Task: estimate the r²SCAN+rVV10 result for monoclinic NbV2Se6 [C2/m].
Answer: bare plasma frequency ω_pl 1.53 eV, v_F,rms 1.82 ×10⁵ m/s, product of resistivity and mean free path 60.6 ×10⁻¹⁶ Ω m², minimum plasma frequency 0.39 eV, maximum plasma frequency 2.03 eV and figure of merit ρλ along the optimal transport axis 34.2 ×10⁻¹⁶ Ω m²

Task: estimate the r²SCAN+rVV10 result for tetragonal Ce2AsTe3 [P-4m2].
Answer: bare plasma frequency ω_pl 3.22 eV, v_F,rms 5.87 ×10⁵ m/s, product of resistivity and mean free path 33.4 ×10⁻¹⁶ Ω m², minimum plasma frequency 0.38 eV, maximum plasma frequency 3.94 eV and figure of merit ρλ along the optimal transport axis 22.6 ×10⁻¹⁶ Ω m²

Task: estimate the r²SCAN+rVV10 result for monoclinic La3IrNSe [P2_1/m].
Answer: bare plasma frequency ω_pl 2.16 eV, v_F,rms 3.23 ×10⁵ m/s, product of resistivity and mean free path 36.9 ×10⁻¹⁶ Ω m², minimum plasma frequency 1.76 eV, maximum plasma frequency 2.38 eV and figure of merit ρλ along the optimal transport axis 29.9 ×10⁻¹⁶ Ω m²

Task: estimate the r²SCAN+rVV10 result for monoclinic TlAgHgCl5 [C2/c].
Answer: bare plasma frequency ω_pl 0.45 eV, v_F,rms 1.51 ×10⁵ m/s, product of resistivity and mean free path 403 ×10⁻¹⁶ Ω m², minimum plasma frequency 0.18 eV, maximum plasma frequency 0.60 eV and figure of merit ρλ along the optimal transport axis 245 ×10⁻¹⁶ Ω m²